Computed values

compound; method; E_f [eV/atom]; measured
wurtzite silver monoiodide; r2SCAN-L; -0.3; formation enthalpy -61.8 kJ/mol (iodargyrite, 298 K)